Calculated properties

r2SCAN run on ScRhCuSi2 [I-4m2] finished: spectral extent of optical hyperbolicity = 0.00 eV, mean interband ε″ (800–2500 nm) = 34
r2SCAN run on InTi₅Se₂S₆ [C2/m, No. 12] finished: density of electronic states at ε_F = 0.37 per eV per atom
r2SCAN run on YMgAg₂ [Fm-3m, No. 225] finished: nearest-neighbour Mg–Ag distance = 3.02 Å, nearest-neighbour Y–Ag distance = 3.02 Å
r2SCAN run on MgTi4Ir5 [P4/mmm] finished: real relative permittivity (n² − k²) at 633 nm = 12, imaginary part of the dielectric function at 633 nm = 23
r2SCAN shifted to the HSE06 gap run on Rb₂SeO₃ [P321, No. 150] finished: refractive index extrapolated to infinite wavelength = 1.64, electronic contribution to the dielectric constant = 2.68, refractive index n (λ = 589 nm) = 1.66, birefringence Δn at long wavelengths = 0.085, double refraction for 589 nm light = 0.091, Abbe coefficient = 42
r2SCAN run on Li3ScF6 [P-3c1] finished: ⟨q_Bader⟩(Li) = 0.92 e, ⟨q_Bader⟩(Sc) = 2.25 e, ⟨q_Bader⟩(F) = -0.83 e
r2SCAN run on Mg₂VN₃ [Cmc2₁, No. 36], self-trapped hole polaron (remark: no self-trapped carrier was found) finished: stabilisation energy of the self-trapped state = 0.00 eV
r2SCAN+rVV10 run on Sr₂PtAl [R3m, No. 160] finished: abs. cross section per particle volume (small sphere in water, 400–700 nm) = 46 μm²/μm³, abs. cross section per particle volume (small sphere in water, 700–1350 nm) = 10 μm²/μm³
PET-OMat-S (machine-learned potential) run on HfAuNiZn [F-43m, No. 216] finished: incompressibility = 146 GPa
PBEsol+DMFT at 600 K with a fixed double counting run on Nb₇Fe₆B₈ [P6/m, No. 175], double counting: fixed, bands: pbesol, kelvin: 600 finished: magnetic-ion PDOS normalized to the total DOS at the poorer DMFT gap edge (0 when the gap is absent or determined by a wide band) = 0.00 %
r2SCAN+rVV10 run on IrI₂Br₂ [P-1, No. 2] finished: calculated density = 6.69 g/cm3, E_hull (compound itself excluded from the hull) = 41 meV atom⁻¹, cohesion energy = 2.91 eV per atom
HSE06 run on Mn6O11F [Amm2] finished: calculated E_g (one spin channel) = 1.95 eV
r2SCAN run on ordered CaGa₁.₅Al₀.₅ [Cm, No. 8] (remark: metallic, and in good metals electrons carry most of the heat) finished: electronic thermal conductivity κ_e at room temperature estimated using the Wiedemann-Franz law = 22 W/m-K, B/G ratio = 1.48, speed of sound (longitudinal) = 5.09 km/s, v_t = 3.03 km/s, mean acoustic wave velocity = 3.36 km/s, Debye temperature = 361 K, glass limit of κ_lat = 0.81 W/m-K
r2SCAN run on ordered NiGa₀.₅Al₁.₅ [P-4m2, No. 115] finished: ρλ along the worst axis = 9.25 ×10⁻¹⁶ Ω m²
r2SCAN+SOC run on Ca₈AuBi₅ [I-4, No. 82] finished: valence-band spin splitting = 20 meV, valence-band spin-splitting strength α_v = 0.28 eV Å, SOC-induced conduction-band spin splitting = 360 meV
r2SCAN run on Zr2Fe2Al [Immm] finished: incompressibility = 117 GPa